First-principles data

Formula; Space group; Theory; Spectral reflectance R(λ) at 450 nm [%]; Spectral reflectance R(λ) at 550 nm [%]; Spectral reflectance R(λ) at 633 nm [%]; Spectral reflectance R(λ) at 650 nm [%]
Hf₂Pd₂Ge; P4/mbm; r2SCAN; 54; 57; 58; 58